formula  space group  case  theory  remark  result
tin(II) phenylphosphonate (C₆H₅O₃PSn)  Cc  conduction-band electrons  HSE06 + SOC  -  absolute Seebeck coefficient S(T = 900 K) at doping level N = 1e+18 cm⁻³ -768 μV K⁻¹; absolute Seebeck coefficient S(T = 900 K) at doping level N = 1e+19 cm⁻³ -570 μV K⁻¹; absolute Seebeck coefficient S(T = 900 K) at doping level N = 1e+20 cm⁻³ -371 μV K⁻¹; absolute Seebeck coefficient S(T = 900 K) at doping level N = 1e+21 cm⁻³ -170 μV K⁻¹
Sr₄Zr₃O₁₀  I4/mmm  conduction-band electrons  HSE06 + SOC  -  absolute Seebeck coefficient S(T = 900 K) at doping level N = 1e+18 cm⁻³ -603 μV K⁻¹; absolute Seebeck coefficient S(T = 900 K) at doping level N = 1e+19 cm⁻³ -405 μV K⁻¹; absolute Seebeck coefficient S(T = 900 K) at doping level N = 1e+20 cm⁻³ -214 μV K⁻¹; absolute Seebeck coefficient S(T = 900 K) at doping level N = 1e+21 cm⁻³ -90 μV K⁻¹
magnesium tetraphosphide (MgP₄)  P2₁/c  mobile holes (h⁺)  HSE06 + SOC  -  absolute Seebeck coefficient S(T = 900 K) at doping level N = 1e+18 cm⁻³ 683 μV K⁻¹; absolute Seebeck coefficient S(T = 900 K) at doping level N = 1e+19 cm⁻³ 492 μV K⁻¹; absolute Seebeck coefficient S(T = 900 K) at doping level N = 1e+20 cm⁻³ 301 μV K⁻¹; absolute Seebeck coefficient S(T = 900 K) at doping level N = 1e+21 cm⁻³ 125 μV K⁻¹
Cu3GaAl2Se6  C2  holes  HSE06 + SOC  -  absolute Seebeck coefficient S(T = 900 K) at doping level N = 1e+18 cm⁻³ 697 μV K⁻¹; absolute Seebeck coefficient S(T = 900 K) at doping level N = 1e+19 cm⁻³ 499 μV K⁻¹; absolute Seebeck coefficient S(T = 900 K) at doping level N = 1e+20 cm⁻³ 307 μV K⁻¹; absolute Seebeck coefficient S(T = 900 K) at doping level N = 1e+21 cm⁻³ 144 μV K⁻¹
Mg₂Cd₃Se₅  I4̄m2  mobile holes (h⁺)  HSE06 + SOC  -  absolute Seebeck coefficient S(T = 900 K) at doping level N = 1e+18 cm⁻³ 693 μV K⁻¹; absolute Seebeck coefficient S(T = 900 K) at doping level N = 1e+19 cm⁻³ 495 μV K⁻¹; absolute Seebeck coefficient S(T = 900 K) at doping level N = 1e+20 cm⁻³ 302 μV K⁻¹; absolute Seebeck coefficient S(T = 900 K) at doping level N = 1e+21 cm⁻³ 137 μV K⁻¹
aluminium arsenide (AlAs)  -  mobile holes (h⁺)  r2SCAN + SOC  -  absolute Seebeck coefficient S(T = 900 K) at doping level N = 1e+18 cm⁻³ 687 μV K⁻¹; absolute Seebeck coefficient S(T = 900 K) at doping level N = 1e+19 cm⁻³ 490 μV K⁻¹; absolute Seebeck coefficient S(T = 900 K) at doping level N = 1e+20 cm⁻³ 298 μV K⁻¹; absolute Seebeck coefficient S(T = 900 K) at doping level N = 1e+21 cm⁻³ 138 μV K⁻¹
lithium yttrium double molybdate (LiYMo₂O₈)  P1̄  conduction-band electrons  HSE06 + SOC  The electrons are so heavy that they may hop rather than move in bands, which the calculation assumes  absolute Seebeck coefficient S(T = 900 K) at doping level N = 1e+18 cm⁻³ -840 μV K⁻¹; absolute Seebeck coefficient S(T = 900 K) at doping level N = 1e+19 cm⁻³ -641 μV K⁻¹; absolute Seebeck coefficient S(T = 900 K) at doping level N = 1e+20 cm⁻³ -443 μV K⁻¹; absolute Seebeck coefficient S(T = 900 K) at doping level N = 1e+21 cm⁻³ -242 μV K⁻¹
CaTa₂O₃(PO₄)₂  C2/c  mobile holes (h⁺)  r2SCAN + SOC  -  absolute Seebeck coefficient S(T = 900 K) at doping level N = 1e+18 cm⁻³ 813 μV K⁻¹; absolute Seebeck coefficient S(T = 900 K) at doping level N = 1e+19 cm⁻³ 615 μV K⁻¹; absolute Seebeck coefficient S(T = 900 K) at doping level N = 1e+20 cm⁻³ 417 μV K⁻¹; absolute Seebeck coefficient S(T = 900 K) at doping level N = 1e+21 cm⁻³ 228 μV K⁻¹
Ga₈As₇N  F4̄3m  conduction-band electrons  HSE06 + SOC  -  absolute Seebeck coefficient S(T = 900 K) at doping level N = 1e+18 cm⁻³ 2 μV K⁻¹; absolute Seebeck coefficient S(T = 900 K) at doping level N = 1e+19 cm⁻³ -7 μV K⁻¹; absolute Seebeck coefficient S(T = 900 K) at doping level N = 1e+20 cm⁻³ -65 μV K⁻¹
CaPdBN  P4/nmm  conduction-band electrons  r2SCAN + SOC  The undoped crystal's own electrons and holes change the coefficient by 10 μV/K or more up to 10²⁰ per cm³ at 300 K, up to 10²¹ at 600 K and up to 10²¹ at 900 K, and the second set's often at heavier doping and lower temperature too. Those values hang on the overlap, and on giving electrons and holes the same relaxation time. r2SCAN can close a real gap. HSE06 gives these bands no gap  absolute Seebeck coefficient S(T = 900 K) at doping level N = 1e+18 cm⁻³ -8 μV K⁻¹; absolute Seebeck coefficient S(T = 900 K) at doping level N = 1e+19 cm⁻³ -8 μV K⁻¹; absolute Seebeck coefficient S(T = 900 K) at doping level N = 1e+20 cm⁻³ -16 μV K⁻¹; absolute Seebeck coefficient S(T = 900 K) at doping level N = 1e+21 cm⁻³ -65 μV K⁻¹
Zn₂SnSiAs₄  I4̄  mobile holes (h⁺)  HSE06 + SOC  -  absolute Seebeck coefficient S(T = 900 K) at doping level N = 1e+18 cm⁻³ 642 μV K⁻¹; absolute Seebeck coefficient S(T = 900 K) at doping level N = 1e+19 cm⁻³ 445 μV K⁻¹; absolute Seebeck coefficient S(T = 900 K) at doping level N = 1e+20 cm⁻³ 258 μV K⁻¹; absolute Seebeck coefficient S(T = 900 K) at doping level N = 1e+21 cm⁻³ 112 μV K⁻¹
niobium(IV) bromide (NbBr₄)  C2/m  conduction-band electrons  HSE06 + SOC  -  absolute Seebeck coefficient S(T = 900 K) at doping level N = 1e+18 cm⁻³ -720 μV K⁻¹; absolute Seebeck coefficient S(T = 900 K) at doping level N = 1e+19 cm⁻³ -522 μV K⁻¹; absolute Seebeck coefficient S(T = 900 K) at doping level N = 1e+20 cm⁻³ -325 μV K⁻¹; absolute Seebeck coefficient S(T = 900 K) at doping level N = 1e+21 cm⁻³ -131 μV K⁻¹
beta-anhydrous magnesium chloride  P3̄m1  mobile holes (h⁺)  r2SCAN + SOC  -  absolute Seebeck coefficient S(T = 900 K) at doping level N = 1e+18 cm⁻³ 758 μV K⁻¹; absolute Seebeck coefficient S(T = 900 K) at doping level N = 1e+19 cm⁻³ 560 μV K⁻¹; absolute Seebeck coefficient S(T = 900 K) at doping level N = 1e+20 cm⁻³ 364 μV K⁻¹; absolute Seebeck coefficient S(T = 900 K) at doping level N = 1e+21 cm⁻³ 183 μV K⁻¹
Sr₂CaMoO₆  Pmmn  mobile holes (h⁺)  r2SCAN + SOC  -  absolute Seebeck coefficient S(T = 900 K) at doping level N = 1e+18 cm⁻³ 806 μV K⁻¹; absolute Seebeck coefficient S(T = 900 K) at doping level N = 1e+19 cm⁻³ 608 μV K⁻¹; absolute Seebeck coefficient S(T = 900 K) at doping level N = 1e+20 cm⁻³ 410 μV K⁻¹; absolute Seebeck coefficient S(T = 900 K) at doping level N = 1e+21 cm⁻³ 220 μV K⁻¹
wolframite-type magnesium molybdate  -  mobile holes (h⁺)  HSE06 + SOC  -  absolute Seebeck coefficient S(T = 900 K) at doping level N = 1e+18 cm⁻³ 846 μV K⁻¹; absolute Seebeck coefficient S(T = 900 K) at doping level N = 1e+19 cm⁻³ 648 μV K⁻¹; absolute Seebeck coefficient S(T = 900 K) at doping level N = 1e+20 cm⁻³ 450 μV K⁻¹; absolute Seebeck coefficient S(T = 900 K) at doping level N = 1e+21 cm⁻³ 252 μV K⁻¹
KTlO  C2/m  conduction-band electrons  HSE06 + SOC  -  absolute Seebeck coefficient S(T = 900 K) at doping level N = 1e+18 cm⁻³ -585 μV K⁻¹; absolute Seebeck coefficient S(T = 900 K) at doping level N = 1e+19 cm⁻³ -388 μV K⁻¹; absolute Seebeck coefficient S(T = 900 K) at doping level N = 1e+20 cm⁻³ -199 μV K⁻¹; absolute Seebeck coefficient S(T = 900 K) at doping level N = 1e+21 cm⁻³ -62 μV K⁻¹